At the r²SCAN+rVV10 level, triclinic C16H20N2O6 (P-1, triclinic) shows a computed band gap of 3.50 eV. According to DFT (r2SCAN), Ba4Cu3Si20 (Pm-3n) has a computed band gap of 0.00 eV. According to GW (G₀W₀@PBEsol), triclinic C4H9NO2Te (P-1, triclinic) has a computed band gap of 4.75 eV. At the r²SCANh level, triclinic K12PdTi11S30 (P1, triclinic) shows a computed band gap of 1.30 eV. According to hybrid DFT (HSE06), monoclinic BiGaCl6 (Cm, monoclinic) has a computed band gap of 4.14 eV. At the LC-ωPBE level, monoclinic Na2ScBiSe2S2 (P2/m, monoclinic) (+1.5% (001) biaxial strain, out-of-plane dimension fixed) shows a computed band gap of 6.65 eV. According to DFT (r2SCAN), orthorhombic AgCrTaS4 (Imma, orthorhombic) has a computed band gap of 0.00 eV. According to hybrid DFT (HSE06), tetragonal Na4PbS4 (P-42_1c, tetragonal) has a computed band gap of 2.40 eV. At the rev-vdW-DF2 level, rhombohedral GeSi6C3 (R3m, rhombohedral) (under 4.5 GPa) shows a computed band gap of 0.00 eV. At the HISS+SOC level, hexagonal W4AlC2As (P-6m2, hexagonal) shows a computed band gap of 0.00 eV. According to LDA (VWN), Co2PtNi3 (R-3m) has a computed band gap of 0.00 eV. At the hybrid DFT (HSE06) level, monoclinic Na2Sr3PaSe6 (C2/m, monoclinic) shows a computed band gap of 2.32 eV. At the hybrid DFT (HSE06) level, Fe2SiO4 (Pnma) shows a computed band gap of 3.12 eV. According to DFT (PBEsol), tetragonal MgTe (I-4m2, tetragonal) (using the MnTe cell parameters) has a computed band gap of 2.34 eV. In the lab, unstrained MgTe (zincblende, F-43m) shows a band gap of 3.4 eV (direct, low temperature). According to PBE0, trippkeite (CuAs2O4) has a computed band gap of 4.35 eV. According to r²SCAN+rVV10, rhombohedral K3Bi3USe8 (R-3m, rhombohedral) has a computed band gap of 1.01 eV.